Simulation summary

Cr2MoRh6Pt3 (C2/m) was studied in r²SCAN, where its conventional cell volume (24 atoms) equals 338.9 Å³.
Ti$_3$AlB (Pm$\bar{3}$m) was studied in GGA-PBEsol, where its cell volume equals 75.74 Å³, its number of formula units Z equals 1 and its volume per atom equals 15.15 Å³.
Within HSE, Zr6Cr3Ir2Pt (Cmmm) (remark: doubtful) is found to have a cell volume of 430.9 Å³ and a number of formula units Z of 2.
Within r²SCAN, Sr3Ga2O6 (R-3c) is found to have a volume of the unit cell (hexagonal axes) of 865.3 Å³, a number of atoms in the cell of 66 and a volume per atom of 13.11 Å³.
Within HSE, Zr4Cu4Si3Ge (Pm) is found to have a cell volume V of 188.0 Å³ and a number of formula units Z of 1.
the neodymium rhodium germanide NdRh6Ge4 (P-6m2, #187) was studied in SevenNet-0 (machine-learned potential), where its cell volume V (11 atoms) equals 176.6 Å³.
tantalum(III) nitride (Pm$\bar{3}$m) was studied in r²SCAN, where its unit cell volume equals 75.66 Å³, its number of atoms in the cell equals 6 and its volume per atom equals 12.61 Å³.
TiAu$_2$Al (P6$_3$/mmc) was studied in HSE, where its conventional cell volume equals 137.3 Å³, its number of atoms in the cell equals 8 and its volume per atom equals 17.17 Å³.